DFT results

When trigonal CoSb2Te5 in P3, #143 is calculated with r2SCAN+rVV10, the volume is 29.4 Å³/atom.
When monoclinic CuLa2Pd2 in C2/m, #12 is calculated with r2SCAN, the volume is 23.3 Å³/atom.